With r2SCAN+rVV10, we obtain for Rb4LiPa3Te8 in R-3m an energy above hull of 29 meV/atom, a cohesive energy of 4.04 eV/atom, a states at Fermi level of 0.45 per eV per atom, an unenhanced Sommerfeld coefficient of 17.0 mJ/(mol K²), a density of 5.74 g/cm³ and a formation energy with spin-orbit coupling of -1.185 eV/atom. With r2SCAN, we obtain for Sr<sub>2</sub>Pd<sub>2</sub>Ga<sub>3</sub> in C2/m, monoclinic an energy above hull of 40 meV/atom, a cohesive energy of 3.57 eV/atom, a states at Fermi level of 0.39 per eV per atom, an unenhanced Sommerfeld coefficient of 6.51 mJ/(mol K²) and a density of 6.42 g/cm³. With r2SCAN, we obtain for magnesium aluminate (MgAl<sub>2</sub>O<sub>4</sub>) in P3m1, trigonal a vibrational entropy (50 K) of 1.4 J/(mol K), a vibrational entropy (100 K) of 8.4 J/(mol K), a vibrational entropy (200 K) of 41.3 J/(mol K), a vibrational entropy (298 K) of 79.8 J/(mol K), a vibrational entropy (600 K) of 175.7 J/(mol K) and a vibrational entropy (1000 K) of 259.0 J/(mol K). Experimentally, MgAl2O4 (normal spinel) has a standard entropy of 19.26 cal/(mol K) (298 K). With r2SCAN, harmonic, we obtain for AgBiCl<sub>4</sub> in P2/c, monoclinic a ratio of the lowest phonon gap's upper edge to its lower (1 if there is no gap) by r2SCAN of 1, a zero-point energy by r2SCAN of 21.3 meV per atom and a vibrational entropy at 298 K by r2SCAN of 271.8 J/(mol K). Calculations on a-SiSbSe (atomic ratio Si:Sb:Se = 19:27:54) with r2SCAN+rVV10 (remark: a learned potential made the glass) yield a vibrational entropy at 300 K of 4.76 k_B per atom and a zero-point energy of 31.4 meV/atom. With r2SCAN+rVV10, we obtain for a-Si<sub>24</sub>Mg<sub>14.1</sub>O<sub>62</sub> (remark: a learned potential made the glass) a vibrational entropy at 300 K of 1.77 k_B per atom and a zero-point energy of 95.3 meV/atom. With r2SCAN, we obtain for Ca<sub>2</sub>CoPt<sub>3</sub>Si<sub>4</sub> in P-4m2, tetragonal an energy above hull of 22 meV/atom, a cohesive energy of 5.36 eV/atom, a states at Fermi level of 0.39 per eV per atom, an unenhanced Sommerfeld coefficient of 9.3 mJ/(mol K²), a density of 8.24 g/cm³ and a formation energy with spin-orbit coupling of -0.895 eV/atom. With PBEsol, quasi-harmonic to first order, at constant pressure, with the electrons' part, if any, we obtain for calcite LuBO3 in R-3c a heat capacity at constant pressure at 300 K by PBEsol of 83.0 J/(mol K). With PBEsol+DMFT, we obtain for KRuS<sub>3</sub> in R-3m, rhombohedral an electronic heat capacity coefficient γ of 4.825 mJ/(mol K²). With r2SCAN+rVV10, we obtain for β-mercury sulfide (HgS) in F-43m, cubic an energy above hull of 42 meV/atom, a cohesive energy of 2.11 eV/atom, a states at Fermi level of 0.004 per eV per atom, an unenhanced Sommerfeld coefficient of 0.018 mJ/(mol K²), a density of 7.54 g/cm³ and a formation energy with spin-orbit coupling of -0.211 eV/atom. Measurements on HgS (F-43m) find a cohesive energy of 2.06 eV per atom (four-coordinate structure), a density of 7.7 g/cm³ (metacinnabar (α', cubic)) and a formation enthalpy of -54.4 kJ/mol (black, 298 K). Calculations on SrRh2SiAs in I4mm with r2SCAN yield an energy above hull of 50 meV/atom, a cohesive energy of 4.99 eV/atom, a states at Fermi level of 0.53 per eV per atom, an unenhanced Sommerfeld coefficient of 6.25 mJ/(mol K²) and a density of 7.12 g/cm³. Calculations on Fe<sub>3</sub>CoN<sub>4</sub> in P-43m, cubic (+1.5% (001) biaxial strain) with PBEsol+DMFT yield an electronic heat capacity coefficient γ of 13.992 mJ/(mol K²). With r2SCAN, we obtain for lithium ytterbium sulfide (LiYbS<sub>2</sub>) in R-3m, rhombohedral an energy above hull of 36 meV/atom, a cohesive energy of 4.27 eV/atom, a states at Fermi level of 0.44 per eV per atom, an unenhanced Sommerfeld coefficient of 4.12 mJ/(mol K²), a density of 5.15 g/cm³ and a formation energy with spin-orbit coupling of -1.916 eV/atom. Calculations on Ti<sub>2</sub>S in P6<sub>3</sub>/mmc, hexagonal with PBEsol+DMFT yield an electronic heat capacity coefficient γ of 5.367 mJ/(mol K²). With r2SCAN, we obtain for LaYNiCu in F-43m an energy above hull of 92 meV/atom, a cohesive energy of 4.33 eV/atom, a states at Fermi level of 0.77 per eV per atom, an unenhanced Sommerfeld coefficient of 7.24 mJ/(mol K²) and a density of 6.73 g/cm³. With r2SCAN, quasi-harmonic to first order, at constant pressure, with the electrons' part, if any, we obtain for columbite magnesium niobate (MgNb2O6) a heat capacity at constant pressure at 300 K by r2SCAN of 167.4 J/(mol K).